First-principles data

## FeLi4Cl6F in F-43m
a test of r2SCAN+U's magnetic order (no splitting calculated) results
mean altermagnetic splitting in HSE06: 0.000 eV